1. La$_{3}$NiAu$_{3}$ (space group Imm2): r2SCAN imaginary part of the dielectric constant due to interband transitions at 0.5 eV 64, imaginary part of the dielectric constant due to interband transitions at 0.75 eV 58, imaginary part of the dielectric constant due to interband transitions at 1 eV 39, imaginary part of the dielectric constant due to interband transitions at 1.25 eV 27, imaginary part of the dielectric constant due to interband transitions at 1.5 eV 20, imaginary part of the dielectric constant due to interband transitions at 2 eV 14
2. Ca$_{2}$Pd$_{3}$SnGe$_{4}$ (space group P$\bar{4}$m2): r2SCAN imaginary part of the dielectric constant due to interband transitions at 3 eV 12, imaginary part of the dielectric constant due to interband transitions at 5 eV 7.2
3. YFe3Si2 (space group P63/mmc): r2SCAN imaginary part of the dielectric constant due to interband transitions at 3 eV 12, imaginary part of the dielectric constant due to interband transitions at 5 eV 6.9
4. Mo$_{2}$Fe$_{3}$Ge (space group R$\bar{3}$m): r2SCAN imaginary part of the dielectric constant due to interband transitions at 3 eV 21, imaginary part of the dielectric constant due to interband transitions at 5 eV 9.7
5. Sc2CoGa8 (space group P4/mmm): r2SCAN imaginary part of the dielectric constant due to interband transitions at 0.5 eV 40, imaginary part of the dielectric constant due to interband transitions at 0.75 eV 36, imaginary part of the dielectric constant due to interband transitions at 1 eV 36, imaginary part of the dielectric constant due to interband transitions at 1.25 eV 39, imaginary part of the dielectric constant due to interband transitions at 1.5 eV 30, imaginary part of the dielectric constant due to interband transitions at 2 eV 35
6. Sc2MgHf (space group P4/mmm): r2SCAN imaginary part of the dielectric constant due to interband transitions at 3 eV 12, imaginary part of the dielectric constant due to interband transitions at 5 eV 4.9
7. CaPd$_{4}$Zn$_{8}$ (space group I4/mmm): r2SCAN imaginary part of the dielectric constant due to interband transitions at 3 eV 7.9, imaginary part of the dielectric constant due to interband transitions at 5 eV 5.4
8. YNiGa$_{2}$Al$_{2}$ (space group Cmcm): r2SCAN imaginary part of the dielectric constant due to interband transitions at 3 eV 19, imaginary part of the dielectric constant due to interband transitions at 5 eV 7.8
9. Bi$_{5}$Cu$_{4}$S$_{10}$ (space group C2/m): r2SCAN imaginary part of the dielectric constant due to interband transitions at 0.5 eV 5.1, imaginary part of the dielectric constant due to interband transitions at 0.75 eV 2.0, imaginary part of the dielectric constant due to interband transitions at 1 eV 1.2, imaginary part of the dielectric constant due to interband transitions at 1.25 eV 0.84, imaginary part of the dielectric constant due to interband transitions at 1.5 eV 2.1, imaginary part of the dielectric constant due to interband transitions at 2 eV 7.0
10. RuInSn$_{2}$ (space group Cmcm): r2SCAN imaginary part of the dielectric constant due to interband transitions at 0.5 eV 25, imaginary part of the dielectric constant due to interband transitions at 0.75 eV 21, imaginary part of the dielectric constant due to interband transitions at 1 eV 25, imaginary part of the dielectric constant due to interband transitions at 1.25 eV 21, imaginary part of the dielectric constant due to interband transitions at 1.5 eV 22, imaginary part of the dielectric constant due to interband transitions at 2 eV 22
11. VFe5Al4 (space group P4/mmm): r2SCAN imaginary part of the dielectric constant due to interband transitions at 0.5 eV 41, imaginary part of the dielectric constant due to interband transitions at 0.75 eV 43, imaginary part of the dielectric constant due to interband transitions at 1 eV 39, imaginary part of the dielectric constant due to interband transitions at 1.25 eV 34, imaginary part of the dielectric constant due to interband transitions at 1.5 eV 28, imaginary part of the dielectric constant due to interband transitions at 2 eV 23
12. Gd3ScO (space group Pm-3m): r2SCAN imaginary part of the dielectric constant due to interband transitions at 0.5 eV 62, imaginary part of the dielectric constant due to interband transitions at 0.75 eV 34, imaginary part of the dielectric constant due to interband transitions at 1 eV 26, imaginary part of the dielectric constant due to interband transitions at 1.25 eV 25, imaginary part of the dielectric constant due to interband transitions at 1.5 eV 22, imaginary part of the dielectric constant due to interband transitions at 2 eV 16